DFT results

rhombohedral Al2As4In5P3 in #160, strained +4.5% in shear between [1-100] and [0001] by DFT-HSE06 -> mean distance to the nearest neighbour 2.508 Å, shortest distance from P to its first shell of neighbours 2.362 Å, longest distance from P to its first shell of neighbours 2.570 Å
GeS2 in P21/c, on the lattice of SiS2 by r²SCAN+D3(BJ) -> mean distance to the nearest neighbour 2.212 Å, mean distance from the Ge site to its 4 nearest neighbours 2.218 Å
trigonal ordered Ga0.75Al0.25P in #156, constrained to the Ga3AlAs4 lattice by DFT-r2SCAN -> mean distance to the nearest neighbour 2.451 Å, mean distance from the P site to its 4 nearest neighbours 2.455 Å
rhombohedral Cr4Mo2Nb in #166, constrained to the VCr4Mo2 lattice by DFT-r2SCAN -> mean distance to the nearest neighbour 2.480 Å, mean distance from the Nb site to its 8 nearest neighbours 2.588 Å
scheelite-type BaO4W in #88, +2% (100) biaxial strain, out-of-plane dimension fixed by DFT-HSE06 -> mean distance to the nearest neighbour 1.954 Å, shortest distance from O to its first shell of neighbours 1.785 Å, longest distance from O to its first shell of neighbours 1.786 Å
(001) tetragonal NiPt surface in #141, d_slab = 5.7 Å by DFT-PBEsol -> mean distance to the nearest neighbour 2.566 Å, distance between the film's outermost nuclei 3.765 Å, shortest distance between two atoms 2.544 Å
tetragonal GeMn8 in #139, +1.6% (001) biaxial strain, out-of-plane dimension fixed by DFT-r2SCAN -> mean distance to the nearest neighbour 2.371 Å, shortest distance from Mn to its first shell of neighbours 2.331 Å, longest distance from Mn to its first shell of neighbours 2.700 Å
hexagonal CoSiTi in #189, strained +0.75% in shear between [11-20] and [0001] by DFT-r2SCAN -> mean distance to the nearest neighbour 2.396 Å, shortest distance from Co to its first shell of neighbours 2.312 Å, longest distance from Co to its first shell of neighbours 2.934 Å
MnCr2Se4 in P-1, -3% biaxial strain in the (001) plane, other dimensions held by DFT-PBEsol -> mean distance to the nearest neighbour 2.453 Å, shortest distance from Mn to its first shell of neighbours 2.493 Å, longest distance from Mn to its first shell of neighbours 2.573 Å
TaNbPd3 in Cmcm, on the lattice of TaNbAu3 by DFT-r2SCAN -> mean distance to the nearest neighbour 2.844 Å, mean distance from the Pd site to its 12 nearest neighbours 2.924 Å
(110) tetragonal HfN4TiZr2 surface in #99, d_slab = 4.5 Å by DFT-r2SCAN -> mean distance to the nearest neighbour 2.152 Å, distance between the film's outermost nuclei 2.426 Å, shortest distance between two atoms 2.089 Å
Au5Cu, (010) film, ~8 Å slab cut parallel to {11-20} of the hexagonal parent structure, with Pd occupying the outermost Au sites by DFT-PBEsol -> mean distance to the nearest neighbour 2.611 Å, height between the outermost atoms 6.974 Å, distance from a replaced site to the nearest atom of the rest of the film 2.512 Å
MgY3O in Pm-3m, on the lattice of MgSc3O by DFT-r2SCAN -> mean distance to the nearest neighbour 2.425 Å, mean distance from the Y site to its 2 nearest neighbours 2.240 Å
trigonal Ag2CaPb2Sc in #164, constrained to the CaScCu2Pb2 lattice by DFT-r2SCAN -> mean distance to the nearest neighbour 2.830 Å, mean distance from the Ag site to its 7 nearest neighbours 2.834 Å
(100) tetragonal GeLi2PbSe4 surface in #121, d_slab = 3.4 Å by DFT-HSE06 -> mean distance to the nearest neighbour 2.490 Å, distance between the film's outermost nuclei 2.504 Å, shortest distance between two atoms 2.384 Å
NiNb2S4Se2 in C2/m, +2.4% shear strain between [001] and [010] by r²SCAN+D3(BJ) -> mean distance to the nearest neighbour 2.339 Å, shortest distance from S to its first shell of neighbours 2.172 Å, longest distance from S to its first shell of neighbours 2.598 Å
triclinic C8H6N2O2Te4 in #2, +2% (010) biaxial strain, out-of-plane dimension fixed by r²SCAN+D3(BJ) -> mean distance to the nearest neighbour 1.363 Å, shortest distance from H to its first shell of neighbours 1.086 Å, longest distance from H to its first shell of neighbours 1.091 Å
monoclinic In2NbO8Ta in #3, +2.4% (010) biaxial strain, out-of-plane dimension fixed by DFT-PBEsol -> mean distance to the nearest neighbour 1.984 Å, shortest distance from Ta to its first shell of neighbours 1.920 Å, longest distance from Ta to its first shell of neighbours 2.132 Å
cubic F6RbTa in #225, +3% [111] uniaxial strain, lateral dimensions fixed by DFT-r2SCAN -> mean distance to the nearest neighbour 2.027 Å, shortest distance from F to its first shell of neighbours 1.908 Å, longest distance from F to its first shell of neighbours 1.908 Å
IrAl2 in Cmcm, (001) surface, 17.8 Å film by DFT-r2SCAN -> mean distance to the nearest neighbour 2.481 Å, distance between the film's outermost nuclei 15.58 Å, shortest distance between two atoms 2.386 Å
Al3CoLa3Si2, (10-10) film, ~12 Å thick, indexed on the ordered crystal's axes, outermost La replaced by Lu by DFT-PBEsol -> mean distance to the nearest neighbour 2.661 Å, height between the outermost atoms 10.36 Å, distance from a replaced site to the nearest atom of the rest of the film 2.691 Å
MgV2O6 in C2/m, -3.6% uniaxial strain along [100], other dimensions held by DFT-PBEsol (remark: doubtful: a label or description may not fit the structure that was computed) -> mean distance to the nearest neighbour 1.730 Å, shortest distance from Mg to its first shell of neighbours 2.002 Å, longest distance from Mg to its first shell of neighbours 2.185 Å
(10-10) trigonal GaNi4SbZr2 surface in #164, d_slab = 7.1 Å by DFT-r2SCAN -> mean distance to the nearest neighbour 2.431 Å, distance between the film's outermost nuclei 5.674 Å, shortest distance between two atoms 2.341 Å
tetragonal Al12Cu2LaSr in #139, constrained to the SrLaCu2Ga12 lattice by DFT-r2SCAN -> mean distance to the nearest neighbour 2.619 Å, mean distance from the Al site to its 5 nearest neighbours 2.565 Å
rutile SnO2 in P42/mnm, +3.6% biaxial strain in the (110) plane, other dimensions held by DFT-r2SCAN -> mean distance to the nearest neighbour 2.102 Å, shortest distance from O to its first shell of neighbours 2.076 Å, longest distance from O to its first shell of neighbours 2.147 Å
orthorhombic Al6MoRu2 in #69, +1% (001) biaxial strain, out-of-plane dimension fixed by DFT-r2SCAN -> mean distance to the nearest neighbour 2.589 Å, shortest distance from Mo to its first shell of neighbours 2.642 Å, longest distance from Mo to its first shell of neighbours 3.207 Å
(110) tetragonal Ag4AlSc5 surface in #123, d_slab = 4.8 Å by DFT-r2SCAN -> mean distance to the nearest neighbour 2.791 Å, distance between the film's outermost nuclei 2.957 Å, shortest distance between two atoms 2.777 Å
rhombohedral PdPtSr2 in #160, constrained to the Sr2PdCu lattice by DFT-r2SCAN -> mean distance to the nearest neighbour 2.864 Å, mean distance from the Pt site to its 3 nearest neighbours 2.524 Å
(110) cubic GaMnNiRu surface in #216, d_slab = 4.1 Å by DFT-r2SCAN -> mean distance to the nearest neighbour 2.485 Å, distance between the film's outermost nuclei 2.375 Å, shortest distance between two atoms 2.470 Å
tetragonal Co2GePtSi2 in #123, constrained to the Co2NiGeSi2 lattice by DFT-PBEsol -> mean distance to the nearest neighbour 2.374 Å, mean distance from the Pt site to its 8 nearest neighbours 2.578 Å
hexagonal AgCu in #187, constrained to the PtAg lattice by DFT-r2SCAN -> mean distance to the nearest neighbour 2.788 Å, mean distance from the Cu site to its 12 nearest neighbours 2.836 Å
(010) orthorhombic AlGaS3 surface in #62, d_slab = 5.3 Å by DFT-HSE06 -> mean distance to the nearest neighbour 2.225 Å, distance between the film's outermost nuclei 5.581 Å, shortest distance between two atoms 2.173 Å